Calculations on CsBrClF [P4mm] with r2SCAN meta-GGA yield a net moment of 0.00 μB/formula unit.
Calculations on CoRu2Au [P4/mmm] with BLYP+SOC (remark: doubtful; another spin order may be lower) yield a magnetic moment of 0.87 μB per formula unit.
Calculations on Mn2SeTe [P3m1] with GGA-PBEsol (remark: not the ground state) yield a total magnetic moment of 9.81 μB/formula unit.
Calculations on Rb$_2$Ga$_2$B$_2$P$_4$O$_{16}$(OH)$_2$ [P$\bar{1}$] with r2SCAN meta-GGA yield a magnetic moment of 0.00 μB/formula unit.
With r2SCAN meta-GGA, we obtain for the Pd-Pt-Hg-Tl compound Pd$_6$PtHg$_2$Tl [Cmmm] a total magnetic moment of 0.00 μB per formula unit.
With PBEsol+SOC, we obtain for the chromium tin oxide CrSn$_2$O$_6$ [P4$_2$/mnm] a total magnetic moment of 2.00 μB/formula unit.
Calculations on Sr$_8$SbP$_4$ [C2/m] with r²SCAN+rVV10 yield a total magnetic moment of 0.86 μB/formula unit.
Calculations on the potassium sodium manganese oxide KNa$_7$Mn$_2$O$_6$ [C2/m] with r2SCAN meta-GGA yield a magnetic moment of 0.00 μB/formula unit.